DFT results

| Compound | Space group | Theory | Result |
|---|---|---|---|
| Mg2MoRh5B2 | P4/mbm | r2SCAN meta-GGA | plasma frequency 3.61 eV; rms electron group velocity at E$_{F}$ 4.37 ×10⁵ m/s; ρλ 18.0 ×10⁻¹⁶ Ω m²; min. plasma freq. 2.81 eV; ω$_{p}$,max 4.82 eV; resistivity–mean free path product along the best axis 9.85 ×10⁻¹⁶ Ω m² |
| Re$_{2}$Y | P6$_{3}$/mmc, No. 194 | r2SCAN meta-GGA | plasma frequency 3.95 eV; rms electron group velocity at E$_{F}$ 3.99 ×10⁵ m/s; ρλ 13.8 ×10⁻¹⁶ Ω m²; min. plasma freq. 3.82 eV; ω$_{p}$,max 4.19 eV; resistivity–mean free path product along the best axis 11.8 ×10⁻¹⁶ Ω m² |
| AlGa$_{5}$Y | P4/mmm, No. 123 | r2SCAN meta-GGA | plasma frequency 7.02 eV; rms electron group velocity at E$_{F}$ 10.4 ×10⁵ m/s; ρλ 10.9 ×10⁻¹⁶ Ω m²; min. plasma freq. 6.86 eV; ω$_{p}$,max 7.34 eV; resistivity–mean free path product along the best axis 9.69 ×10⁻¹⁶ Ω m² |
| AlCu$_{4}$S$_{4}$ | I$\bar{4}$2m, No. 121 | r2SCAN meta-GGA | plasma frequency 2.92 eV; rms electron group velocity at E$_{F}$ 3.75 ×10⁵ m/s; ρλ 22.3 ×10⁻¹⁶ Ω m²; min. plasma freq. 2.92 eV; ω$_{p}$,max 2.93 eV; resistivity–mean free path product along the best axis 22.2 ×10⁻¹⁶ Ω m² |
| Fe2Co3Pt | P-1 | r2SCAN meta-GGA | plasma frequency 5.60 eV; rms electron group velocity at E$_{F}$ 4.82 ×10⁵ m/s; ρλ 10.8 ×10⁻¹⁶ Ω m²; min. plasma freq. 5.40 eV; ω$_{p}$,max 5.84 eV; resistivity–mean free path product along the best axis 9.53 ×10⁻¹⁶ Ω m² |
| Si$_{3}$Yb$_{5}$ | P6$_{3}$/mcm, No. 193 | r2SCAN meta-GGA | plasma frequency 0.79 eV; rms electron group velocity at E$_{F}$ 0.42 ×10⁵ m/s; ρλ 61.3 ×10⁻¹⁶ Ω m²; min. plasma freq. 0.64 eV; ω$_{p}$,max 1.02 eV; resistivity–mean free path product along the best axis 47.3 ×10⁻¹⁶ Ω m² |
| AlLa$_{2}$Pt$_{3}$Si$_{4}$ | P$\bar{4}$m2, No. 115 | r2SCAN meta-GGA | plasma frequency 4.48 eV; rms electron group velocity at E$_{F}$ 6.34 ×10⁵ m/s; ρλ 17.1 ×10⁻¹⁶ Ω m²; min. plasma freq. 2.34 eV; ω$_{p}$,max 5.24 eV; resistivity–mean free path product along the best axis 12.8 ×10⁻¹⁶ Ω m² |
| MoNiPt2 | Pmmm | r2SCAN meta-GGA | plasma frequency 6.09 eV; rms electron group velocity at E$_{F}$ 5.25 ×10⁵ m/s; ρλ 7.30 ×10⁻¹⁶ Ω m²; min. plasma freq. 4.98 eV; ω$_{p}$,max 7.30 eV; resistivity–mean free path product along the best axis 5.35 ×10⁻¹⁶ Ω m² |
| Sc3Pd5Zn | P63/mcm | r2SCAN meta-GGA | plasma frequency 4.50 eV; rms electron group velocity at E$_{F}$ 5.27 ×10⁵ m/s; ρλ 13.3 ×10⁻¹⁶ Ω m²; min. plasma freq. 4.46 eV; ω$_{p}$,max 4.57 eV; resistivity–mean free path product along the best axis 13.1 ×10⁻¹⁶ Ω m² |
| GaPtYb | Pnma, No. 62 | r2SCAN meta-GGA | plasma frequency 3.38 eV; rms electron group velocity at E$_{F}$ 2.96 ×10⁵ m/s; ρλ 14.1 ×10⁻¹⁶ Ω m²; min. plasma freq. 2.50 eV; ω$_{p}$,max 4.11 eV; resistivity–mean free path product along the best axis 9.51 ×10⁻¹⁶ Ω m² |
| Ag$_{2}$Ba$_{2}$Mg | C2/m, No. 12 | r2SCAN meta-GGA | plasma frequency 2.62 eV; rms electron group velocity at E$_{F}$ 3.77 ×10⁵ m/s; ρλ 28.9 ×10⁻¹⁶ Ω m²; min. plasma freq. 2.30 eV; ω$_{p}$,max 2.91 eV; resistivity–mean free path product along the best axis 24.4 ×10⁻¹⁶ Ω m² |
| Ag$_{3}$Al$_{4}$Y$_{2}$Zn | P$\bar{4}$m2, No. 115 | r2SCAN meta-GGA | plasma frequency 5.31 eV; rms electron group velocity at E$_{F}$ 7.24 ×10⁵ m/s; ρλ 13.4 ×10⁻¹⁶ Ω m²; min. plasma freq. 4.85 eV; ω$_{p}$,max 5.52 eV; resistivity–mean free path product along the best axis 12.3 ×10⁻¹⁶ Ω m² |
| CoHf$_{6}$Zn$_{2}$ | P$\bar{6}$2m, No. 189 | r2SCAN meta-GGA | plasma frequency 3.08 eV; rms electron group velocity at E$_{F}$ 2.51 ×10⁵ m/s; ρλ 15.0 ×10⁻¹⁶ Ω m²; min. plasma freq. 2.22 eV; ω$_{p}$,max 4.32 eV; resistivity–mean free path product along the best axis 9.14 ×10⁻¹⁶ Ω m² |
| Sc2PtGa8 | P4/mmm | r2SCAN meta-GGA | plasma frequency 5.28 eV; rms electron group velocity at E$_{F}$ 7.35 ×10⁵ m/s; ρλ 13.8 ×10⁻¹⁶ Ω m²; min. plasma freq. 3.74 eV; ω$_{p}$,max 5.90 eV; resistivity–mean free path product along the best axis 11.4 ×10⁻¹⁶ Ω m² |
| Ni$_{2}$PdPt | P4/mmm, No. 123 | r2SCAN meta-GGA | plasma frequency 6.64 eV; rms electron group velocity at E$_{F}$ 4.21 ×10⁵ m/s; ρλ 5.95 ×10⁻¹⁶ Ω m²; min. plasma freq. 6.53 eV; ω$_{p}$,max 6.69 eV; resistivity–mean free path product along the best axis 5.88 ×10⁻¹⁶ Ω m² |
| Ca$_{5}$In$_{2}$Sb | I4/mcm, No. 140 | r2SCAN meta-GGA | plasma frequency 1.74 eV; rms electron group velocity at E$_{F}$ 2.36 ×10⁵ m/s; ρλ 42.1 ×10⁻¹⁶ Ω m²; min. plasma freq. 1.59 eV; ω$_{p}$,max 1.99 eV; resistivity–mean free path product along the best axis 37.0 ×10⁻¹⁶ Ω m² |
| Ga$_{2}$Sc$_{3}$Y | Immm, No. 71 | r2SCAN meta-GGA | plasma frequency 1.48 eV; rms electron group velocity at E$_{F}$ 1.99 ×10⁵ m/s; ρλ 49.3 ×10⁻¹⁶ Ω m²; min. plasma freq. 0.73 eV; ω$_{p}$,max 1.83 eV; resistivity–mean free path product along the best axis 36.4 ×10⁻¹⁶ Ω m² |
| Ca$_{6}$MgPd$_{2}$ | Immm, No. 71 | r2SCAN meta-GGA | plasma frequency 2.70 eV; rms electron group velocity at E$_{F}$ 3.62 ×10⁵ m/s; ρλ 26.4 ×10⁻¹⁶ Ω m²; min. plasma freq. 2.43 eV; ω$_{p}$,max 2.85 eV; resistivity–mean free path product along the best axis 24.4 ×10⁻¹⁶ Ω m² |
| Co$_{4}$Sn$_{4}$Sr$_{3}$ | I$\bar{4}$3m, No. 217 | r2SCAN meta-GGA | plasma frequency 1.80 eV; rms electron group velocity at E$_{F}$ 2.46 ×10⁵ m/s; ρλ 41.7 ×10⁻¹⁶ Ω m²; current spin polarization 13 % |
| BaRhZn$_{2}$ | R3m, No. 160 | r2SCAN meta-GGA | plasma frequency 3.60 eV; rms electron group velocity at E$_{F}$ 5.04 ×10⁵ m/s; ρλ 21.4 ×10⁻¹⁶ Ω m²; min. plasma freq. 2.19 eV; ω$_{p}$,max 4.13 eV; resistivity–mean free path product along the best axis 17.5 ×10⁻¹⁶ Ω m² |
| AgPSe | Pnma | r2SCAN meta-GGA | plasma frequency 1.16 eV; rms electron group velocity at E$_{F}$ 2.88 ×10⁵ m/s; ρλ 117 ×10⁻¹⁶ Ω m²; min. plasma freq. 0.48 eV; ω$_{p}$,max 1.88 eV; resistivity–mean free path product along the best axis 48.1 ×10⁻¹⁶ Ω m² |
| La3Au2Sb3 | P63/mmc | r²SCAN+rVV10 | plasma frequency 0.52 eV; rms electron group velocity at E$_{F}$ 2.36 ×10⁵ m/s; ρλ 496 ×10⁻¹⁶ Ω m²; min. plasma freq. 0.22 eV; ω$_{p}$,max 0.62 eV; resistivity–mean free path product along the best axis 371 ×10⁻¹⁶ Ω m² |
| Ho$_{2}$NiSn$_{6}$ | Cmmm, No. 65 | r2SCAN meta-GGA | plasma frequency 4.51 eV; rms electron group velocity at E$_{F}$ 7.84 ×10⁵ m/s; ρλ 20.0 ×10⁻¹⁶ Ω m²; min. plasma freq. 2.57 eV; ω$_{p}$,max 5.49 eV; resistivity–mean free path product along the best axis 13.6 ×10⁻¹⁶ Ω m² |
| Sr2Pd3In5 | Cmc21 | r2SCAN meta-GGA | plasma frequency 3.44 eV; rms electron group velocity at E$_{F}$ 4.58 ×10⁵ m/s; ρλ 20.4 ×10⁻¹⁶ Ω m²; min. plasma freq. 2.32 eV; ω$_{p}$,max 4.41 eV; resistivity–mean free path product along the best axis 12.8 ×10⁻¹⁶ Ω m² |
| In$_{3}$Se$_{3}$Te | R$\bar{3}$, No. 148 | r²SCAN+rVV10 | plasma frequency 1.22 eV; rms electron group velocity at E$_{F}$ 2.90 ×10⁵ m/s; ρλ 109 ×10⁻¹⁶ Ω m²; min. plasma freq. 1.07 eV; ω$_{p}$,max 1.29 eV; resistivity–mean free path product along the best axis 96.3 ×10⁻¹⁶ Ω m² |
| Co2Pd2O7 | Fd-3m | r²SCAN+U | plasma frequency 1.86 eV; rms electron group velocity at E$_{F}$ 1.96 ×10⁵ m/s; ρλ 30.2 ×10⁻¹⁶ Ω m²; current spin polarization 100 % |
| MoNb$_{2}$Rh | P4/mmm, No. 123 | r2SCAN meta-GGA | plasma frequency 5.14 eV; rms electron group velocity at E$_{F}$ 4.62 ×10⁵ m/s; ρλ 9.23 ×10⁻¹⁶ Ω m²; min. plasma freq. 5.10 eV; ω$_{p}$,max 5.15 eV; resistivity–mean free path product along the best axis 8.96 ×10⁻¹⁶ Ω m² |
| YZn$_{8}$ | I4/mmm, No. 139 | r2SCAN meta-GGA | plasma frequency 5.52 eV; rms electron group velocity at E$_{F}$ 8.45 ×10⁵ m/s; ρλ 15.4 ×10⁻¹⁶ Ω m²; min. plasma freq. 4.78 eV; ω$_{p}$,max 6.76 eV; resistivity–mean free path product along the best axis 11.1 ×10⁻¹⁶ Ω m² |
| thorium disilicide (ThSi$_{2}$) | I4$_{1}$/amd, No. 141 | r2SCAN meta-GGA | plasma frequency 5.83 eV; rms electron group velocity at E$_{F}$ 6.40 ×10⁵ m/s; ρλ 9.96 ×10⁻¹⁶ Ω m²; min. plasma freq. 5.48 eV; ω$_{p}$,max 6.47 eV; resistivity–mean free path product along the best axis 8.16 ×10⁻¹⁶ Ω m² |
| Ge$_{6}$V$_{6}$Y | Immm, No. 71 | r2SCAN meta-GGA | plasma frequency 2.47 eV; rms electron group velocity at E$_{F}$ 3.34 ×10⁵ m/s; ρλ 28.1 ×10⁻¹⁶ Ω m²; min. plasma freq. 1.96 eV; ω$_{p}$,max 2.85 eV; resistivity–mean free path product along the best axis 21.4 ×10⁻¹⁶ Ω m² |
| Al$_{3}$Cu$_{2}$Sr$_{2}$ | C2/m, No. 12 | r2SCAN meta-GGA | plasma frequency 4.23 eV; rms electron group velocity at E$_{F}$ 6.29 ×10⁵ m/s; ρλ 19.1 ×10⁻¹⁶ Ω m²; min. plasma freq. 3.48 eV; ω$_{p}$,max 4.80 eV; resistivity–mean free path product along the best axis 15.5 ×10⁻¹⁶ Ω m² |
| Ba3SrMg2 | P4mm | r2SCAN meta-GGA | plasma frequency 2.48 eV; rms electron group velocity at E$_{F}$ 3.95 ×10⁵ m/s; ρλ 32.6 ×10⁻¹⁶ Ω m²; min. plasma freq. 1.01 eV; ω$_{p}$,max 2.95 eV; resistivity–mean free path product along the best axis 23.3 ×10⁻¹⁶ Ω m² |